- half-Heusler PbAuEr(100) surface, a different cut: r2SCAN surface energy σ 1.3 J/m²
- diindium trioxide (In2O3) (space group Pbca, No. 61), (001) slab, outermost layer O, subsurface In and O: r2SCAN surface energy σ 1.3 J/m²
- nickel manganese selenide (NiMnSe2) (space group P-3m1, No. 164), (10-12) slab, outermost layer Se, subsurface NiMn: r2SCAN surface energy σ 0.6 J/m²
- Rh2SnAs (space group Pmn21), (111) surface: r2SCAN+rVV10 surface energy σ 1.7 J/m²